First-principles data

In$_2$Ga$_2$PAs$_3$ [#156] (at 6 GPa) was studied in HSE06, where its lowest optical phonon at the zone centre (negative if imaginary) equals 37.47 cm⁻¹. AuBiAs [#156] was studied in r²SCAN, where its lowest optical phonon at the zone centre (negative if imaginary) equals 46.79 cm⁻¹.